Simulation summary

| Compound | Method | Result |
|---|---|---|
| W2C(101)/CaAgAs(0001) interface | r2SCAN+rVV10 | shortest interatomic distance across the interface 2.33 Å; potential step due to the interface dipole 2.02 eV |
| AlInAs2(112) [zincblende (110)]/SiO2(100) (P41212) interface | r2SCAN+rVV10 | shortest interatomic distance across the interface 1.73 Å |
| Pbcm CaNb2O4(100) on F-43m GaAs(110) | r2SCAN+rVV10 | shortest interatomic distance across the interface 2.59 Å |
| YPt3(111)/rhombohedral Ga2O3(0001) interface | r2SCAN+rVV10 | shortest interatomic distance across the interface 2.36 Å; potential step due to the interface dipole 0.19 eV |
| Mg2Si(110)/cubic C(110) interface, coincidence cell 3 | r2SCAN+rVV10 | shortest interatomic distance across the interface 1.99 Å |
| HoTe(100)/AlN(10-10) interface | r2SCAN+rVV10 | shortest interatomic distance across the interface 2.24 Å; potential step due to the interface dipole -0.0563 eV |
| I4/mmm Hf3Te2(001) on Pbcn Rh2O3(100) | r2SCAN+rVV10 | shortest interatomic distance across the interface 2.62 Å; potential step due to the interface dipole -0.82 eV |
| Ni2Ge(001)/ferroelectric orthorhombic ZrO2(210) interface | r2SCAN+rVV10 | shortest interatomic distance across the interface 1.93 Å; potential step due to the interface dipole 0.93 eV |
| Pt(111)/SrSiO3(10-1) interface | r2SCAN+rVV10 | shortest interatomic distance across the interface 2.02 Å; potential step due to the interface dipole 1.13 eV |
| BiSe2(100)/Ge(100) interface | r2SCAN+rVV10 | shortest interatomic distance across the interface 2.48 Å; potential step due to the interface dipole 0.266 eV |
| Pd(100)/Sr2ZnN2(001) interface | r2SCAN+rVV10 | shortest interatomic distance across the interface 2.14 Å; potential step due to the interface dipole 3.65 eV |
| Ta2C(0001)/Cu2ZnGeSe4(101) interface | r2SCAN+rVV10 | shortest interatomic distance across the interface 2.56 Å; potential step due to the interface dipole 0.348 eV |
| Re(0001)/ilmenite-type CaSnO3(0001) interface | r2SCAN+rVV10 | shortest interatomic distance across the interface 2.47 Å; potential step due to the interface dipole 4.71 eV |
| Cu(100)/Ca4Bi2O(001) interface | r2SCAN+rVV10 | shortest interatomic distance across the interface 2.72 Å; potential step due to the interface dipole 1.54 eV |
| P213 PtAl(110) on Pbam Ca2SnO4(101) | r2SCAN+rVV10 | shortest interatomic distance across the interface 1.75 Å; potential step due to the interface dipole 1.74 eV |
| NbSb2(001)/AlGaN2(010) [wurtzite (10-10)] interface, coincidence cell 2 | r2SCAN+rVV10 | shortest interatomic distance across the interface 2.11 Å; potential step due to the interface dipole -0.347 eV |
| Hf(0001)/Ag2O(110) interface | r2SCAN+rVV10 | shortest interatomic distance across the interface 1.91 Å; potential step due to the interface dipole 0.208 eV |
| SiC2N4(111)/GaS(0001) interface | r2SCAN+rVV10 | shortest interatomic distance across the interface 2.32 Å |
| Co2FeGa(110)/BP(110) interface | r2SCAN+rVV10 | shortest interatomic distance across the interface 2.08 Å; potential step due to the interface dipole -0.64 eV |
| Fm-3m InTe(111) on Pnma MgB4(100) | r2SCAN+rVV10 | shortest interatomic distance across the interface 2.33 Å; potential step due to the interface dipole 0.19 eV |
| NiSi2(110)/Sr2GeSe4(100) interface | r2SCAN+rVV10 | shortest interatomic distance across the interface 2.51 Å; potential step due to the interface dipole 1.35 eV |
| Au(111)/NbAs(001) interface | r2SCAN+rVV10 | shortest interatomic distance across the interface 2.73 Å |
| Pnma Co2Si(100) on I-42d CuAlTe2(110) | r2SCAN+rVV10 | shortest interatomic distance across the interface 2.37 Å; potential step due to the interface dipole -0.787 eV |
| Nb4O5(100)/tetragonal BaTiO3(110) interface | r2SCAN+rVV10 | shortest interatomic distance across the interface 1.91 Å; potential step due to the interface dipole 0.304 eV |